DFT results

## AlInN<sub>2</sub>(010) [wurtzite (10-10)] covered by NaF(100)
r2SCAN+rVV10 with HSE06 band edges results
valence-band edge of NaF above that of AlInN<sub>2</sub>: -4.21 eV
conduction-band edge of NaF above that of AlInN<sub>2</sub>: 2.11 eV

## La<sub>2</sub>Ni<sub>3</sub>SnGe<sub>4</sub> (P-4m2, tetragonal)
DFT-r2SCAN results
4p-projected electron count per Ge site in the occupied bands: 2.8
occupied Ge 4p band center relative to the Fermi level: -3.37 eV

## BaCO3 (Ama2)
SevenNet-l3i5 (machine-learned potential) results
ΔH<sub>f</sub>: -2.23 eV atom⁻¹
lab value: BaCO3 (Pnma): formation enthalpy = -1216 kJ/mol (298 K)

## K<sub>2</sub>NaBiCl<sub>6</sub> (P2<sub>1</sub>/c, monoclinic)
r2SCAN+rVV10 results
3p-projected electron count per K site in the occupied bands: 6.0
centre of gravity of the occupied K 3p states with respect to the top of the valence band: -11.43 eV
6s-projected electron count per Bi site in the occupied bands: 2.0
centre of gravity of the occupied Bi 6s states with respect to the top of the valence band: -8.54 eV
6p-projected electron count per Bi site in the occupied bands: 1.8
3p-projected electron count per Cl site in the occupied bands: 5.6

## Sr<sub>3</sub>LaCo<sub>2</sub>O<sub>8</sub> (Cm, monoclinic)
r2SCAN+U results
remark: has imaginary modes; without LO-TO splitting
highest optical phonon frequency at Γ: 604 1/cm

## WMoO<sub>6</sub> (P4/mmm, tetragonal), pressurized to 5 GPa
DFT-r2SCAN results
cell volume per atom: 13.5 Å³ per atom

## WZrTe<sub>4</sub> (Cmm2, orthorhombic)
r2SCAN+rVV10 results
density of states within about 0.2 eV of the Fermi energy: 0.460 states/eV per atom

## SbS<sub>2</sub> (C2/m, monoclinic)
r2SCAN+SOC results
remark: The undoped crystal's own electrons and holes change the coefficient by 10 μV/K or more up to 10¹⁹ per cm³ at 900 K, and the second set's often at heavier doping and lower temperature too. Those values hang on the gap, and on giving electrons and holes the same relaxation time. r2SCAN usually makes a gap too narrow. HSE06 gives these bands a gap of 1.34 eV
intrinsic Seebeck coefficient at 600 K with DOS scattering: -627 μV/K
intrinsic Seebeck coefficient at 900 K with DOS scattering: -448 μV/K